DFT results

With r²SCAN, we obtain for Ga1 La4 [P4̄2₁c] a volume of 33.6 Å³/atom.
With WC, we obtain for Y4In2O9 [Cm] an electron effective mass of 0.35 m_0.
With r²SCAN, we obtain for Ca1 Pd3 Sn1 [Cmcm] a bandgap calculated with spin–orbit coupling (SOC) of 0.00 eV.
Calculations on Ba2 Cu4 Se6 U1 [P2₁/c] with r²SCAN yield a DOS effective mass m_d* of the conduction band of 2.9 m_0, an effective density of states in the conduction band at room temperature of 1.2e+20 cm^-3, a ΔE to next CB (same spin) of 0.00 eV, a ΔE from CBM to opposite-spin CBM of 0.56 eV, an effective mass (holes) of 2.8 m_0 and a hole density-of-states effective mass of 2.0 m_0.